compound & space group & method & result \\
\hline
ordered ZrSb$_{0.5}$P$_{0.5}$ & P6$_{3}$/mmc, hexagonal & r²SCAN & phonon-limited resistivity along the most conductive direction at 300 K 29.23 μΩ-cm \\
Sc3Ir3SiP2 & P-62m & PBEsol & phonon-limited resistivity along the most conductive direction at 300 K 16.90 μΩ-cm; resistivity anisotropy ρ$_{max}$/ρ$_{min}$ 6.15; ρ$_{ph}$(77 K) from Ziman's resistivity formula 5.95 μΩ-cm; phonon-limited temperature coefficient of resistivity α (300 K) 0.37 % per K; τ$_{Drude}$(300 K) 10.9 fs; PBEsol plasma energy 3.42 eV \\
Pd$_{6}$CdPb & Fm-3m, cubic & PBEsol & phonon-limited resistivity along the most conductive direction at 300 K 20.11 μΩ-cm; resistivity anisotropy ρ$_{max}$/ρ$_{min}$ 1.00; ρ$_{ph}$(77 K) from Ziman's resistivity formula 3.86 μΩ-cm; phonon-limited temperature coefficient of resistivity α (300 K) 0.35 % per K; τ$_{Drude}$(300 K) 16.5 fs; PBEsol plasma energy 3.84 eV \\
Ca$_{2}$NiRhN$_{2}$ & Pmmm, orthorhombic & PBEsol & phonon-limited resistivity along the most conductive direction at 300 K 3.96 μΩ-cm; resistivity anisotropy ρ$_{max}$/ρ$_{min}$ 24.01; ρ$_{ph}$(77 K) from Ziman's resistivity formula 1.08 μΩ-cm; phonon-limited temperature coefficient of resistivity α (300 K) 0.40 % per K; τ$_{Drude}$(300 K) 28.1 fs; PBEsol plasma energy 4.93 eV \\
KCeNi2P2 & P-3m1 & PBEsol & phonon-limited resistivity along the most conductive direction at 300 K 16.69 μΩ-cm; resistivity anisotropy ρ$_{max}$/ρ$_{min}$ 78.84; ρ$_{ph}$(77 K) from Ziman's resistivity formula 3.59 μΩ-cm; phonon-limited temperature coefficient of resistivity α (300 K) 0.38 % per K; τ$_{Drude}$(300 K) 30.0 fs; PBEsol plasma energy 2.56 eV \\
Zr$_{2}$TlC & P6$_{3}$/mmc, hexagonal & PBEsol & phonon-limited resistivity along the most conductive direction at 300 K 10.11 μΩ-cm; resistivity anisotropy ρ$_{max}$/ρ$_{min}$ 5.97; square-wire resistivity ρ (w = 8 nm, T = 300 K) 21.4 μΩ-cm \\
ThTcSi & P4/nmm, tetragonal & PBEsol & phonon-limited resistivity along the most conductive direction at 300 K 43.61 μΩ-cm; resistivity anisotropy ρ$_{max}$/ρ$_{min}$ 1.00; ρ$_{ph}$(77 K) from Ziman's resistivity formula 7.92 μΩ-cm; phonon-limited temperature coefficient of resistivity α (300 K) 0.36 % per K; τ$_{Drude}$(300 K) 8.5 fs; PBEsol plasma energy 3.63 eV \\
ScNiAl$_{2}$ & Cmcm, orthorhombic & PBEsol & phonon-limited resistivity along the most conductive direction at 300 K 12.65 μΩ-cm; resistivity anisotropy ρ$_{max}$/ρ$_{min}$ 2.14; ρ$_{ph}$(77 K) from Ziman's resistivity formula 2.08 μΩ-cm; phonon-limited temperature coefficient of resistivity α (300 K) 0.39 % per K; τ$_{Drude}$(300 K) 17.1 fs; PBEsol plasma energy 3.92 eV \\
LuAu$_{2}$ & I4/mmm, tetragonal & PBEsol & phonon-limited resistivity along the most conductive direction at 300 K 7.22 μΩ-cm; resistivity anisotropy ρ$_{max}$/ρ$_{min}$ 1.16; ρ$_{ph}$(77 K) from Ziman's resistivity formula 1.67 μΩ-cm; phonon-limited temperature coefficient of resistivity α (300 K) 0.34 % per K; τ$_{Drude}$(300 K) 22.9 fs; PBEsol plasma energy 5.19 eV \\
CaPd$_{2}$Zn$_{3}$ & P6/mmm, hexagonal & PBEsol & phonon-limited resistivity along the most conductive direction at 300 K 6.20 μΩ-cm; resistivity anisotropy ρ$_{max}$/ρ$_{min}$ 2.24; ρ$_{ph}$(77 K) from Ziman's resistivity formula 1.79 μΩ-cm; phonon-limited temperature coefficient of resistivity α (300 K) 0.35 % per K; τ$_{Drude}$(300 K) 13.5 fs; PBEsol plasma energy 6.07 eV \\
SrZnSi & P6$_{3}$/mmc, hexagonal & PBEsol & phonon-limited resistivity along the most conductive direction at 300 K 42.73 μΩ-cm; resistivity anisotropy ρ$_{max}$/ρ$_{min}$ 3.99; ρ$_{ph}$(77 K) from Ziman's resistivity formula 8.33 μΩ-cm; phonon-limited temperature coefficient of resistivity α (300 K) 0.369 % per K; τ$_{Drude}$(300 K) 18.0 fs; PBEsol plasma energy 2.19 eV \\
Ta2WCN2 & Amm2 & r²SCAN & phonon-limited resistivity along the most conductive direction at 300 K 13.42 μΩ-cm; resistivity anisotropy ρ$_{max}$/ρ$_{min}$ 1.19; phonon-limited resistivity at 77 K from the Ziman formula (r2SCAN) 1.74 μΩ-cm; phonon-limited temperature coefficient of resistivity α (r2SCAN, 300 K) 0.418 % per K; r2SCAN Drude scattering time τ at 300 K 28.4 fs; unscreened plasma frequency ω$_{p}$ from the r²SCAN functional 3.44 eV \\
LaNi2Al5 & Immm & r²SCAN & phonon-limited resistivity along the most conductive direction at 300 K 9.22 μΩ-cm; resistivity anisotropy ρ$_{max}$/ρ$_{min}$ 1.56; phonon-limited resistivity at 77 K from the Ziman formula (r2SCAN) 1.47 μΩ-cm; phonon-limited temperature coefficient of resistivity α (r2SCAN, 300 K) 0.381 % per K; r2SCAN Drude scattering time τ at 300 K 18.1 fs; unscreened plasma frequency ω$_{p}$ from the r²SCAN functional 4.88 eV \\
Pd$_{4}$AgInSi & P4/mmm, tetragonal & PBEsol & phonon-limited resistivity along the most conductive direction at 300 K 6.38 μΩ-cm; resistivity anisotropy ρ$_{max}$/ρ$_{min}$ 1.82; ρ$_{ph}$(77 K) from Ziman's resistivity formula 1.57 μΩ-cm; phonon-limited temperature coefficient of resistivity α (300 K) 0.36 % per K; τ$_{Drude}$(300 K) 29.1 fs; PBEsol plasma energy 4.29 eV \\
Sc$_{2}$CCl & P6$_{3}$/mmc, hexagonal & PBEsol & phonon-limited resistivity along the most conductive direction at 300 K 19.43 μΩ-cm; resistivity anisotropy ρ$_{max}$/ρ$_{min}$ 13.71; ρ$_{ph}$(77 K) from Ziman's resistivity formula 1.88 μΩ-cm; phonon-limited temperature coefficient of resistivity α (300 K) 0.44 % per K; τ$_{Drude}$(300 K) 14.8 fs; PBEsol plasma energy 3.43 eV \\
NiPdZn$_{2}$ & I4/mmm, tetragonal & PBEsol & phonon-limited resistivity along the most conductive direction at 300 K 2.50 μΩ-cm; resistivity anisotropy ρ$_{max}$/ρ$_{min}$ 1.98; ρ$_{ph}$(77 K) from Ziman's resistivity formula 0.63 μΩ-cm; phonon-limited temperature coefficient of resistivity α (300 K) 0.356 % per K; τ$_{Drude}$(300 K) 28.8 fs; PBEsol plasma energy 6.74 eV \\
La2Cu2I & P-6m2 & r²SCAN & phonon-limited resistivity along the most conductive direction at 300 K 60.31 μΩ-cm \\
Th3RhAl5 & P-62m & PBEsol & phonon-limited resistivity along the most conductive direction at 300 K 28.39 μΩ-cm; resistivity anisotropy ρ$_{max}$/ρ$_{min}$ 1.62; ρ$_{ph}$(77 K) from Ziman's resistivity formula 6.31 μΩ-cm; phonon-limited temperature coefficient of resistivity α (300 K) 0.36 % per K; τ$_{Drude}$(300 K) 16.3 fs; PBEsol plasma energy 2.81 eV \\
Ti5Al2C3 & R-3m & r²SCAN & phonon-limited resistivity along the most conductive direction at 300 K 11.27 μΩ-cm; resistivity anisotropy ρ$_{max}$/ρ$_{min}$ 6.99; phonon-limited resistivity at 77 K from the Ziman formula (r2SCAN) 0.96 μΩ-cm; phonon-limited temperature coefficient of resistivity α (r2SCAN, 300 K) 0.452 % per K; r2SCAN Drude scattering time τ at 300 K 26.0 fs; unscreened plasma frequency ω$_{p}$ from the r²SCAN functional 3.45 eV \\
BaOs$_{2}$P$_{2}$ & I4/mmm, tetragonal & r²SCAN & phonon-limited resistivity along the most conductive direction at 300 K 22.88 μΩ-cm; resistivity anisotropy ρ$_{max}$/ρ$_{min}$ 2.67; phonon-limited resistivity at 77 K from the Ziman formula (r2SCAN) 4.95 μΩ-cm; phonon-limited temperature coefficient of resistivity α (r2SCAN, 300 K) 0.37 % per K; r2SCAN Drude scattering time τ at 300 K 15.4 fs; unscreened plasma frequency ω$_{p}$ from the r²SCAN functional 3.31 eV \\